DFT results

1. Zr2WN3 (Immm): GGA-PBEsol volume of the unit cell (Z = 2) 133.1 Å³, volume per atom 11.09 Å³
2. Cd3Hg2Te5 (Imm2): r2SCAN+D3(BJ)-ATM volume of the unit cell (20 atoms) 696.8 Å³